| crystal | space group | system | functional | result |
|---|---|---|---|---|
| ZrCrP | Pnma | - | DFT (r2SCAN) | cell volume per atom 15 Å³/atom |
| Ti3Fe8Si | R3m | - | DFT (r2SCAN) | electron occupation of the 3d subshell per titanium atom 2.9; Ti 3d-band center vs. E$_{F}$ (occupied states) -2.01 eV; electron occupation of the 3d subshell per iron atom 6.8; Fe 3d-band center vs. E$_{F}$ (occupied states) -2.59 eV; electron occupation of the 3p subshell per silicon atom 3.3; Si 3p-band center vs. E$_{F}$ (occupied states) -4.02 eV |
| NaTbO$_{2}$ | I4$_{1}$/amd | holes | r2SCAN + spin-orbit coupling | thermopower S with 1e+18 carriers/cm³ at 600 K 800 μV K⁻¹; thermopower S with 1e+19 carriers/cm³ at 600 K 601 μV K⁻¹; thermopower S with 1e+20 carriers/cm³ at 600 K 403 μV K⁻¹; thermopower S with 1e+21 carriers/cm³ at 600 K 206 μV K⁻¹ |
| KYTe$_{2}$ (10-14) surface | R-3m | - | DFT (r2SCAN) | surface ionisation energy 4.8 eV |